Calculated properties

Compound & Symmetry & Method & Calculated energy gap within Hubbard-I (either gapless or with a 4f level as a gap edge) [eV] \\
\hline
Yb2ZrS4 & No. 65 & PBEsol with Hubbard-I f levels & 0.4 \\